Q: What does r2SCAN+rVV10 give for CaAgTaS$_4$ (space group Cmcm, orthorhombic) (temp. 300 K)?
A: The median mean free path Λ of thermal energy carriers is 4.0 nm, the median group speed of heat-conducting phonon modes is 1.5 km s⁻¹ and the median τ of heat-carrying phonons is 2.5 ps.

Q: What does r2SCAN+rVV10 give for CsBeCl$_3$ (space group C2/m, monoclinic) (temp. 300 K)?
A: The median mean free path Λ of thermal energy carriers is 11 nm, the median group speed of heat-conducting phonon modes is 1.5 km s⁻¹ and the median τ of heat-carrying phonons is 6.9 ps.